Computed values

| Crystal | Space group | Functional | Result | measured |
|---|---|---|---|---|
| alpha-iron(III) fluoride | - | WC | largest atomic spin magnetic moment 3.822 μB | ordered moment = 4.45 μB (rhombohedral, for Fe, neutron diffraction) |
| CaVSi2O6 | C2/c | DFT (r2SCAN) | average volume per atom 11 Å3/atom | - |